Computed values

| Formula | Symmetry | Functional | Remark | Result | experimental value |
|---|---|---|---|---|---|
| Al1 Gd3 S7 Zn1 | P63 | r2SCAN meta-GGA | - | vibrational entropy S_vib at T = 50 K 43 J/(mol K); vibrational entropy S_vib at T = 100 K 126 J/(mol K); vibrational entropy S_vib at T = 200 K 269 J/(mol K); vibrational entropy S_vib at T = 298 K 372 J/(mol K); vibrational entropy S_vib at T = 600 K 570 J/(mol K); vibrational entropy S_vib at T = 1000 K 720 J/(mol K) | - |
| La5 O12 Sn2 | C2/m | r2SCAN meta-GGA | - | energy above the ground-state hull 64 meV per atom; cohesive energy (E_coh) 6.20 eV per atom; DOS at the Fermi level 0.52 per eV per atom; Sommerfeld constant without mass enhancement 23.0 mJ/(mol K²); ρ 6.19 g/cm³; energy of formation including the spin-orbit interaction -3.029 eV per atom | - |
| Fe2 Pt3 V3 | Immm | r2SCAN meta-GGA | - | energy above the ground-state hull 77 meV per atom; cohesive energy (E_coh) 5.49 eV per atom; DOS at the Fermi level 0.66 per eV per atom; Sommerfeld constant without mass enhancement 12.48 mJ/(mol K²); ρ 12.66 g/cm³; energy of formation including the spin-orbit interaction -0.433 eV per atom | - |
| Al3 Cs6 F14 H4 Rb3 | Immm | a learned potential, harmonic, at constant volume, without any electrons' part, on a structure that the potential relaxed and DFT didn't | - | harmonic heat capacity at 298 K by a learned potential 597 J/(mol K) | - |
| Mg4GaSn5 | P4/mmm | r2SCAN meta-GGA | - | energy above the ground-state hull 145 meV per atom; cohesive energy (E_coh) 2.61 eV per atom; DOS at the Fermi level 0.37 per eV per atom; Sommerfeld constant without mass enhancement 8.7 mJ/(mol K²); ρ 5.39 g/cm³; energy of formation including the spin-orbit interaction -0.013 eV per atom | - |
| amorphous hafnium barium aluminum oxide (Hf0.66Ba0.18Al0.16O1.74) | - | r²SCAN+rVV10 | a learned potential made the glass | vibrational entropy (300 K) 2.55 k_B per atom; phonon zero-point energy 67.0 meV per atom | - |
| Ag2SeO3 | P21/c | r2SCAN meta-GGA | - | vibrational entropy S_vib at T = 50 K 40.8 J/(mol K); vibrational entropy S_vib at T = 100 K 88.2 J/(mol K); vibrational entropy S_vib at T = 200 K 155.4 J/(mol K); vibrational entropy S_vib at T = 298 K 202.8 J/(mol K); vibrational entropy S_vib at T = 600 K 297.0 J/(mol K); vibrational entropy S_vib at T = 1000 K 370.8 J/(mol K) | standard entropy 230.12 J/(mol K) |
| Cr1 Mn3 S6 | R-3 | r2SCAN meta-GGA | - | energy above the ground-state hull 72 meV per atom; cohesive energy (E_coh) 3.98 eV per atom; DOS at the Fermi level 0.36 per eV per atom; Sommerfeld constant without mass enhancement 8.5 mJ/(mol K²); ρ 3.72 g/cm³ | - |